DFT results

| Formula | Symmetry | Method | Calculated direct band gap [eV] | Calculated band gap with SOC [eV] | Calculated direct band gap with SOC [eV] |
|---|---|---|---|---|---|
| O8 Ra2 Sr1 V2 | R3m, rhombohedral | hybrid DFT (HSE06) | 5.36 | 5.29 | 5.33 |